Calculations on orthorhombic magnesium nickel silicide (MgNiSi) [#62] with r2SCAN meta-GGA yield a net magnetization of 0.00 Bohr magnetons per atom.